alpha-TiNI in Pmmn by r²SCAN + spin-orbit coupling (remark: The undoped crystal's own electrons and holes change the coefficient by 10 μV/K or more up to 10¹⁹ per cm³ at 300 K, up to 10²⁰ at 600 K and up to 10²⁰ at 900 K, and the second set's often at heavier doping and lower temperature too. Those values, of which some even have their sign reversed, hang on the gap, and on giving electrons and holes the same relaxation time. r2SCAN usually makes a gap too narrow. HSE06 gives these bands a gap of 0.47 eV) => Seebeck coefficient along c at zero doping and T = 300 K 208 μV K⁻¹, Seebeck coefficient along c at zero doping and T = 600 K 222 μV K⁻¹, Seebeck coefficient along c at zero doping and T = 900 K 231 μV K⁻¹